Task: estimate the DFT-r2SCAN result for VRh6Pt5 [Cmmm].
Answer: distance between the nearest rhodium and platinum atoms 2.61 angstrom, distance between the nearest vanadium and rhodium atoms 2.66 angstrom and nearest-neighbour Pt–Pt distance 2.71 angstrom

Task: estimate the DFT-PBEsol result for the Ti-Ag-In-Sn compound TiAgInSn [Pmmm].
Answer: frequency of the lowest Γ-point optical mode (negative values denote imaginary frequencies) 88.95 cm⁻¹, electron-phonon coupling parameter 0.338 and mean free path l_e of conduction electrons at 300 K 8.767 nm

Q: What does DFT-r2SCAN give for a (001)-oriented surface of Ca-Ir-In-Sn compound Ca2Ir2InSn3 [Cm] (terminated by In over CaIr)?
A: The work function φ is 4.0 eV.

Task: estimate the DFT-HSE06 result for C8H14AgNO5S [P-1].
Answer: theoretical minimum direct band gap 4.33 eV and bandgap calculated with spin–orbit coupling (SOC) 4.30 eV

Task: estimate the DFT-r2SCAN result for the Y-Co-Ga compound YCo3Ga2 [Cmmm].
Answer: elastic shear modulus 69.5 GPa, Young modulus 174 GPa, lateral contraction ratio ν 0.25, ρ 7.49 g/cc, bulk modulus 116 GPa and A^U 0.10

Task: estimate the DFT-HSE06 result for strontium magnesium tantalum oxide (Sr2MgTaO6) [Fm-3m].
Answer: theoretical band gap E_g 0.0 eV

Q: What does DFT-r2SCAN give for Sr3Ag4Si2 [C2/m]?
A: The optical absorption per unit volume of a small spherical particle in water between 400 and 700 nm is 34 μm²/μm³ and the optical absorption per unit volume of a small spherical particle in water between 700 and 1350 nm is 5.4 μm²/μm³.

Q: What does DFT-r2SCAN give for Sc4AsSe3 [Cmmm]?
A: The elastic tensor component C11 is 150 GPa, the elastic tensor component C12 is 29.2 GPa, the elastic tensor component C13 is 79.3 GPa, the elastic tensor component C22 is 196 GPa, the elastic tensor component C23 is 31.3 GPa and the elastic tensor component C33 is 151 GPa.